Simulation summary

Within r2SCAN+rVV10, germanium(IV) fluoride (GeF₄) (I4₁/amd) is found to have a conventional cell volume of 304.0 Å³ and a number of formula units Z of 4.